According to self-consistent phonons (a learned potential corrected by r²SCAN+U, on DFT's structure as the potential relaxed it when warm), AgNbWO6 (space group No. 216) (temperature: 600) has a lowest static phonon frequency in the supercell at 600 K (SCPH, potential corrected to r2SCAN+U) of 11 cm⁻¹, a static frequency ω of the lowest-lying zone-boundary phonon that doubles the unit cell, calculated by SCPH at 600 K with a potential corrected to the r2SCAN+U level of 11 cm⁻¹, a static SCPH frequency of the lowest zone-centre optic mode at 600 K using an r2SCAN+U-corrected machine-learned potential of 26 cm⁻¹, a degree of anharmonicity σ at 600 K (SCPH, potential corrected to r2SCAN+U) of 0.62, a F_vib at 600 K (SCPH, r2SCAN+U-corrected MLIP) of -82.6 meV/atom and a phonon entropy at 600 K by SCPH using a machine-learned potential corrected to r2SCAN+U of 343.8 J/(mol K).